Calculated properties

Q: What does PBE give for fluorite TiO₂ (Fm3̄m) (remark: doubtful: it includes the strain energy of another functional's geometry)?
A: The total energy with respect to the P21/c structure is 233.8 meV per atom.